DFT results

compound & symmetry & method & remark & In-site bond length averaged over the 9 nearest neighbours [angstrom] \\
\hline
CaMg$_5$InGa intermetallic & No. 15 & DFT (r2SCAN) & doubtful: the k-mesh, or the interpolation on it, may be too coarse & 3.020 \\